Calculated properties

SnPuCsF6 (P1) by DFT-r2SCAN => calculated lowest direct bandgap 1.03 eV, calculated band gap in the presence of spin-orbit coupling 0.90 eV
TiCa2O4 (I4/mmm), electrons by HSE06 + SOC => max. power factor/τ (T = 300 K) 9.9 ×10¹⁰ W/(m K² s), max. power factor/τ (T = 600 K) 19 ×10¹⁰ W/(m K² s), max. power factor/τ (T = 900 K) 28 ×10¹⁰ W/(m K² s)
ZnLiPS4 (I-4) by r2SCAN+rVV10 => hole polaron level above the VBM 0.72 eV, EST(h⁺) 0.04 eV
UAg2Tl2Se4 (C2/m) by r2SCAN+rVV10 => ΔE_hull 0.0 meV per atom, E_coh 3.87 eV/atom, calculated density 8.39 g/cm3, formation enthalpy with spin-orbit coupling -0.738 eV/atom
WZn2SrN4 (I-42m) by r2SCAN shifted to the HSE06 gap => photon energy at which the direct absorption coefficient reaches 1 μm⁻¹ 3.22 eV, calculated onset–gap separation (E_onset − E_gap) 0.30 eV, photon energy at which the direct absorption coefficient reaches 10 μm⁻¹ 3.45 eV, 589 nm absorption coefficient due to k-conserving transitions 0.00 per μm, ideal solar cell efficiency for a 0.5 μm thick absorber with direct absorption only 2.4 %
B-type Sc2O3 (C2/m), Zn on Sc's site, site 4i at 0.47 0 0.18 by r2SCAN with HSE06 band edges => N_unpaired (q = +1) 2, N_unpaired (q = 0) 1, N_unpaired (q = -1) 0.00
Sr3Au4Zn2In2 (P-3m1) by DFT-r2SCAN => wavelength of the dip in reflectivity 460 nm, R at the reflectance dip 50 %
In2B3N4As (Imm2) by r2SCAN+D3(BJ) => unit-cell edge length a 2.697 Å, lattice constant b 2.930 Å, cell parameter along the c axis 29.00 Å, calculated density 5.695 g/cm3, mean NN distance 1.754 Å, shortest In nearest-neighbour distance 2.083 Å
InCu2Co (P4/mmm) by DFT-PBEsol => bulk modulus 157 GPa
SnNa4O3 (Cc) by DFT-r2SCAN => max. EO coefficient rij 4.39 pm/V, largest EO figure of merit n³r 27.6 pm/V, largest n³r divided by the dielectric constant along the field 3.67 pm/V
Cr2VB2 (P4/mbm) by DFT-r2SCAN => V-3d N(EF) per eV per V atom 0.90, Cr-3d N(EF) per eV per Cr atom 0.91, B-2p N(EF) per eV per B atom 0.066
CrLiCsTe3 (P2_1/m) by r2SCAN+rVV10 => unsigned on-site spin magnetic moment (Cr, w/ SOC) 3.08 μ_B, unsigned on-site spin magnetic moment (Te, w/ SOC) 0.14 μ_B, net spin magnetic moment including spin–orbit interaction 2.59 μB per formula unit
(100)-oriented Ga4YSr surface (I-4m2), 8.4 Å thick film by MACE-MPA-0 (machine-learned potential) => γ_surf 0.93 J m-2
ZnAuPdTi (F-43m) by DFT-r2SCAN => wavelength of the dip in reflectivity 460 nm, R at the reflectance dip 41 %
InCu2Bi2O4Te2 (I4/mmm) by r2SCAN+rVV10 => Bi-6s N(EF) per eV per Bi atom 0.019, Bi-6p N(EF) per eV per Bi atom 0.045, Cu-3d N(EF) per eV per Cu atom 0.20, In-5s N(EF) per eV per In atom 0.00, In-5p N(EF) per eV per In atom 0.001, O-2p N(EF) per eV per O atom 0.018
VNbNa2S4 (P-6m2) by DFT-PBEsol => frequency of the lowest Γ-point optical mode (negative values denote imaginary frequencies) 57.75 1/cm
Co2CaSbN (Cmcm) by DFT-r2SCAN => worst-axis ρ0λ 79.9 ×10⁻¹⁶ Ω m²
CuCoLa4 (P2_1/m) by DFT-r2SCAN => bulk modulus 33 GPa
Rh2MnS4 (Fd-3m), 300 K by DFT-r2SCAN => cutoff frequency for 50% of the phonon heat transport in 100 nm grains 84 1/cm, cutoff frequency for 90% of the phonon heat transport in 100 nm grains 165 1/cm
TiMgCu2S4 (P-42m) by DFT-r2SCAN => magnetization M 0.00 μB/atom
HfBaAs2 (R-3m) by r2SCAN+rVV10 => shear modulus G 44.1 GPa, E 110 GPa, Poisson's ratio ν 0.24, calculated density 7.36 g/cm3, inverse volume compressibility 71.2 GPa, universal anisotropic index 1.2
Zn2PtY8 (C2/m) by DFT-r2SCAN => worst-axis ρ0λ 34.8 ×10⁻¹⁶ Ω m², transport spin polarization Pt 10 %
Ga2TeSe4 (I4/m) by r2SCAN+rVV10 and r2SCAN => position of the strongest infrared absorption band 120 1/cm, IR intensity of the most intense mode 832 km/mol, sum of IR intensities 2028 km/mol, maximum polar LO phonon wavenumber 269 1/cm
BaTeSe (C2) by r2SCAN+rVV10 shifted to the HSE06 gap => calculated onset–gap separation (E_onset − E_gap) 0.28 eV, photon energy at which the direct absorption coefficient reaches 10 μm⁻¹ 1.67 eV, ideal solar cell efficiency for a 0.5 μm thick absorber with direct absorption only 26.6 %